Computed values

Compound & Space group & Method & Remark & Result \\
\hline
Pb$_3$PoS$_2$ & R$\bar{3}$m & r2SCAN+rVV10 & - & total spin moment 0.00 μB per formula unit \\
titanium lead hydride (Ti$_3$PbH) & Pm$\bar{3}$m & GGA-PBEsol & the magnetic order is undecided & magnetic moment 0.76 μB/formula unit \\
manganese iridium platinum boride (Mn$_3$Ir$_8$PtB$_4$) & R3m & r²SCAN & - & total magnetic moment per formula unit 0.00 Bohr magnetons \\
francium thallium antimonide (Fr$_2$TlSb) & Fm$\bar{3}$m & r²SCAN & - & total magnetic moment 0.00 μB/formula unit \\
ZrSiSb & I4/mmm & r²SCAN & - & magnetic moment 0.00 μB/formula unit \\
lithium lanthanum plutonium selenide (Li$_3$La$_2$PuSe$_6$) & C2/m & r2SCAN+rVV10 & - & magnetic moment per formula unit 5.00 μB \\
aluminum vanadium niobium oxide (AlVNb$_2$O$_8$) & Cm & r²SCAN & another spin order may be lower & total spin moment 2.00 μB per formula unit \\
NiPtO3 & C2/m & r2SCAN+U & - & total spin moment per formula unit 0.00 μB \\
Bi$_5$O$_2$S$_5$ & C2/m & r²SCAN & - & total magnetic moment 0.00 μB/formula unit \\
barium scandium bismuth oxide (BaSc$_2$Bi$_2$O) & P4/mmm & r²SCAN & - & magnetic moment 0.00 μB/formula unit \\
cesium vanadium selenide (CsVSe$_2$) & C2/c & r²SCAN & - & magnetic moment per formula unit 2.0 μB \\
Cs-Au-Tl compound Cs$_2$AuTl & Fm$\bar{3}$m & GGA-PBE & - & magnetic moment per formula unit 0.00 μB \\